formula; space group; functional; result
LaMg6In2; P4/mmm; DFT (r2SCAN); "energy above hull 17 meV/atom; cohesive energy 2.35 eV/atom; states at Fermi level 0.36 per eV per atom; unenhanced Sommerfeld coefficient 7.65 mJ/(mol K²); density 3.80 g/cm³"
CrPt12Al3; P4/mmm, tetragonal; DFT (r2SCAN); "energy above hull 16 meV/atom; cohesive energy 5.77 eV/atom; states at Fermi level 0.89 per eV per atom; unenhanced Sommerfeld coefficient 33.8 mJ/(mol K²); density 17.42 g/cm³; formation energy with spin-orbit coupling -0.597 eV/atom"